Q: What does DFT-PBEsol give for K₂PtS₂ [Immm]?
A: The static dielectric constant is 9.5.

Q: What does r²SCAN+rVV10 shifted to the HSE06 gap give for VF5 [Pnma]?
A: The onset of direct absorption at 1 per μm is 4.88 eV, the computed onset above band gap is 0.10 eV, the onset of direct absorption at 10 per μm is 5.39 eV, the direct absorption at 589 nm is 0.00 per μm and the efficiency of an ideal solar cell 0.5 μm thick by direct absorption is 0.0 %.

Q: What does DFT-r2SCAN give for CdSiAsP [Cc]?
A: The distance to the next valence band is 0.23 eV.

Task: estimate the r²SCAN with HSE06 band edges result for W₃Zr/a-HfO₂ (remark: a learned potential made the glass; doubtful).
Answer: hole barrier 4.167 eV

Q: What does DFT-r2SCAN give for Ti₅Co₂ [C2/c]?
A: The mean Bader charge (Ti) is 0.96 e and the mean Bader charge (Co) is -2.41 e.

Q: What does DFT-r2SCAN give for La₂(SO₄)₃ [R3̄c] (remark: without LO-TO splitting)?
A: The highest zone-center phonon frequency is 1233 cm-1.

Task: estimate the the study of a defect (r²SCAN+rVV10, against HSE06's band edges) result for interstitial Na (Naᵢ) in HgGaSbTe [R3m].
Answer: defect's formation energy in mid-gap, under the growth that favours it 0.72 eV and interstitial's formation energy in mid-gap, from its element -1.00 eV

Task: estimate the MACE-MPA-0 (machine-learned potential) result for CrFeCoRu [I4̄m2] (1/1 SL).
Answer: formation energy 0.08 eV/atom

Q: What does r²SCAN+rVV10 give for monolayer ZrS3 on Ag(100) (remark: the sheet didn't stay whole)?
A: The unrelaxed work of separation is 1.442 J/m², the spacing is 2.397 Å, the work function of the contact is 4.314 eV and the change of vacuum level on adding the sheet is 0.991 eV.

Q: What does DFT-r2SCAN give for SrMnNiAs2 [I-4m2]?
A: The formation energy is -0.79 eV/atom.

Task: estimate the DD-RSH-CAM result for a vacant O site (VO) in Sr₃MgPtO₆ [R3̄c] (remark: further charges may be stable).
Answer: transition level above valence band (+2/+1) 1.23 eV, transition level below conduction band (+2/+1) 4.90 eV, transition level above valence band (+1/0) 2.45 eV and transition level below conduction band (+1/0) 3.69 eV

Q: What does r²SCAN+U give for CoAlO3 [R-3]?
A: The electrons per atom (filled shells, Co 3d) is 7.2, the band centre from the valence band top (filled shells, Co 3d) is -1.78 eV, the electrons per atom (filled shells, Al 3p) is 0.6, the band centre from the valence band top (filled shells, Al 3p) is -4.32 eV, the electrons per atom (filled shells, O 2p) is 5.1 and the band centre from the valence band top (filled shells, O 2p) is -3.18 eV.

Q: What does r²SCAN + spin-orbit coupling give for LaNi₄Cu [P6̄m2]?
A: The orbital moments (spins along c, La) is -0.003 μB.

Task: estimate the DFT-r2SCAN result for Hf4ZnIn2 [Cmmm].
Answer: elastic constant (C11) 177 GPa, elastic constant (C12) 77.8 GPa, elastic constant (C13) 37.2 GPa, elastic constant (C22) 155 GPa, elastic constant (C23) 70.4 GPa and elastic constant (C33) 173 GPa

Task: estimate the r²SCAN+D4 result for LiTlS [P3m1] (+2.25% shear strain between [0001] and [1-100]) (remark: without LO-TO splitting).
Answer: highest zone-center phonon frequency 382 cm-1

Q: What does DFT-r2SCAN give for ordered Ga₀.₂₅Al₀.₇₅P [P4̄3m]?
A: The electron Frohlich coupling is 0.341, the electron polaron binding is 20 meV, the electron polaron mass is 0.65 m_e, the hole Frohlich coupling is 0.350, the hole polaron binding is 20 meV and the hole polaron mass is 0.65 m_e.

Task: estimate the DFT-r2SCAN result for Al₂Si₂O₇ [C2/c].
Answer: electrons per atom (filled shells, Al 3p) 0.7, band centre from the valence band top (filled shells, Al 3p) -4.04 eV, electrons per atom (filled shells, Si 3p) 0.9, band centre from the valence band top (filled shells, Si 3p) -4.56 eV, electrons per atom (filled shells, O 2p) 5.2 and band centre from the valence band top (filled shells, O 2p) -2.89 eV

Task: estimate the r²SCAN + spin-orbit coupling result for hole transport in Li₂W₂O₇ [P1̄] (remark: The holes are so heavy that they may hop rather than move in bands, which the calculation assumes).
Answer: Seebeck coefficient at 900 K (doping 1e+18 per cm³) 843 μV/K, Seebeck coefficient at 900 K (doping 1e+19 per cm³) 644 μV/K, Seebeck coefficient at 900 K (doping 1e+20 per cm³) 446 μV/K and Seebeck coefficient at 900 K (doping 1e+21 per cm³) 248 μV/K

Task: estimate the DFT-PBEsol result for VMo₂NbO₈ [P2/m].
Answer: volume 10.7 Å³/atom

Q: What does r²SCAN + spin-orbit coupling give for Sc₃Co₇Ni₂ [R3̄m]?
A: The magnetic anisotropy constant is 2.12 MJ/m³, the magnetic anisotropy energy is 0.30 meV per magnetic atom, the magnetic anisotropy field is 7.2 T, the magnetic hardness parameter is 2.22, the bound on the energy product is 108 kJ/m³ and the spin magnetisation is 0.74 T.

Q: What does r²SCAN with HSE06 band edges give for Fe at the Mg position (FeMg) in ordered MgSe₀.₂S₀.₈ [I4/mmm] (2a position with (x, y, z) = (0, 0, 0))?
A: The zero phonon line (electron capture at charge +1) is 2.28 eV, the relaxation energy (electron capture at charge +1) is 0.41 eV, the mean phonon energy (electron capture at charge +1) is 40 meV, the lower bound on the Huang Rhys factor (electron capture at charge +1) is 10.4, the classical barrier to nonradiative capture (electron capture at charge +1) is 2.13 eV and the emission peak if radiative (electron capture at charge +1) is 1.87 eV.

Q: What does DFT-r2SCAN give for V₂P [Pnma]?
A: The states at the Fermi level per eV per atom of its element (V 3d) is 0.89 and the states at the Fermi level per eV per atom of its element (P 3p) is 0.064.

Task: estimate the DFT-r2SCAN result for ScMg₂Ag [Cmcm].
Answer: width of hyperbolic range 0.00 eV and mean interband ε2 from 800 to 2500 nm 47

Q: What does r²SCAN+rVV10 shifted to the HSE06 gap give for Ba₂CdAsP [Cmc2₁]?
A: The refractive index at 589 nm (along a) is 3.72, the refractive index at 589 nm (along b) is 3.58 and the refractive index at 589 nm (along c) is 3.67.